monoclinic Ba₈SrPt₄ (#12) | r2SCAN | average volume per atom 45.9 Å³ per atom
tetragonal Li₆LaPd₂ (#123) | r2SCAN | average volume per atom 19.7 Å³ per atom
Sc2InGaN4 (Cmmm), +3.6% biaxial strain in the (100) plane | PBEsol | average volume per atom 11.8 Å³ per atom
orthorhombic LaScSi₃ (#63) | r2SCAN | average volume per atom 20.2 Å³ per atom